First-principles data

At the r2SCAN level, hexagonal Mn₁₂Yb₂P₇ (P6̄) shows a distance to the convex hull of 0.0 meV per atom, a cohesive energy Ec of 3.90 eV per atom, a DOS at EF of 0.54 per eV per atom, an unrenormalized Sommerfeld coefficient γ0 of 26.7 mJ/(mol K²), a mass per unit volume of 6.84 g/cm^3 and a formation energy per atom including spin-orbit coupling of -0.742 eV per atom.
According to PBEsol+DMFT, cubic FeNb₃ (Fm3̄m) has an electronic heat capacity coefficient of 8.396 mJ/(mol K²).
At the PBEsol+DMFT level, tetragonal NiIr₅ (P4/mmm) shows an electronic heat capacity coefficient of 14.802 mJ/(mol K²).
At the r2SCAN level, CrMnP (Pnma) shows a distance to the convex hull of 0.0 meV per atom, a cohesive energy Ec of 3.86 eV per atom, a DOS at EF of 0.39 per eV per atom, an unrenormalized Sommerfeld coefficient γ0 of 2.76 mJ/(mol K²) and a mass per unit volume of 6.38 g/cm^3.
According to PBEsol+DMFT, tetragonal AlNi₇ (I4/mmm) (-0.75% biaxial strain in the (100) plane) has an electronic heat capacity coefficient of 78.384 mJ/(mol K²).
According to PBEsol+DMFT, trigonal CuPd₂Ni₃ (P3̄m1) (at 3 GPa) has an electronic heat capacity coefficient of 119.76 mJ/(mol K²).
According to r2SCAN, orthorhombic CaN₆ (Fddd) has a CV at 50 K of 21.0 J/(mol K), a CV at 100 K of 60.9 J/(mol K), a CV at 200 K of 98.7 J/(mol K), a CV at 298 K of 116.2 J/(mol K), a CV at 600 K of 142.8 J/(mol K) and a CV at 1000 K of 158.2 J/(mol K).
According to harmonic phonons in HSE06 (as a correction to r2SCAN's), Sr6YRh(BO3)6 (R-3) has a vibrational contribution to the entropy at T = 298 K at the HSE06 level of 598 J/(mol K), an isochoric phonon heat capacity at 298 K (harmonic, HSE06 hybrid functional) of 538 J/(mol K), an upper-to-lower edge frequency ratio of the lowest phonon band gap (HSE06, 1 if no gap) of 1.36, a maximum HSE06 phonon frequency at Γ (no NAC) of 1338 1/cm, a largest imaginary phonon frequency (HSE06, given as negative, 0 if none) of 0 1/cm and a lowest HSE06 optical phonon frequency at Γ (negative if imaginary) of 88 1/cm.
At the r2SCAN level, triclinic ReSrON₂ (P1) shows a distance to the convex hull of 31 meV per atom, a cohesive energy Ec of 5.68 eV per atom, a DOS at EF of 0.17 per eV per atom, an unrenormalized Sommerfeld coefficient γ0 of 2.00 mJ/(mol K²), a mass per unit volume of 8.60 g/cm^3 and a formation energy per atom including spin-orbit coupling of -1.314 eV per atom.
According to r2SCAN, Au5Al2Sn2 (P-1) has a distance to the convex hull of 79 meV per atom, a cohesive energy Ec of 3.61 eV per atom, a DOS at EF of 0.35 per eV per atom, an unrenormalized Sommerfeld coefficient γ0 of 7.38 mJ/(mol K²), a mass per unit volume of 11.21 g/cm^3 and a formation energy per atom including spin-orbit coupling of -0.193 eV per atom.
At the PBEsol+DMFT level, monoclinic Al₄Pt₄RhIr (C2/m) shows an electronic heat capacity coefficient of 6.00 mJ/(mol K²).
According to r2SCAN, tetragonal Al₉CuSc₂ (P4/mmm) has a distance to the convex hull of 73 meV per atom, a cohesive energy Ec of 3.99 eV per atom, a DOS at EF of 0.33 per eV per atom, an unrenormalized Sommerfeld coefficient γ0 of 9.2 mJ/(mol K²) and a mass per unit volume of 3.36 g/cm^3.
According to r2SCAN, Mg2RhAu5 (Pbam) has a distance to the convex hull of 0.0 meV per atom, a cohesive energy Ec of 3.65 eV per atom, a DOS at EF of 0.21 per eV per atom, an unrenormalized Sommerfeld coefficient γ0 of 4.00 mJ/(mol K²), a mass per unit volume of 14.26 g/cm^3 and a formation energy per atom including spin-orbit coupling of -0.426 eV per atom.
At the r2SCAN level, Y2Pd3ZnGe4 (P-4m2) shows a distance to the convex hull of 23 meV per atom, a cohesive energy Ec of 4.49 eV per atom, a DOS at EF of 0.29 per eV per atom, an unrenormalized Sommerfeld coefficient γ0 of 6.8 mJ/(mol K²) and a mass per unit volume of 7.77 g/cm^3.
According to r2SCAN, LiCa2Pt4Si3 (P-4m2) has a distance to the convex hull of 0.0 meV per atom, a cohesive energy Ec of 5.26 eV per atom, a DOS at EF of 0.50 per eV per atom, an unrenormalized Sommerfeld coefficient γ0 of 11.8 mJ/(mol K²), a mass per unit volume of 9.13 g/cm^3 and a formation energy per atom including spin-orbit coupling of -0.989 eV per atom.
At the r2SCAN level, tetragonal Os₂NdSi₂ (I4/mmm) (remark: 4f levels left out) shows a distance to the convex hull of 0.0 meV per atom, a DOS at EF of 0.47 per eV per atom, an unrenormalized Sommerfeld coefficient γ0 of 5.55 mJ/(mol K²), a mass per unit volume of 11.09 g/cm^3 and a formation energy per atom including spin-orbit coupling of -0.760 eV per atom.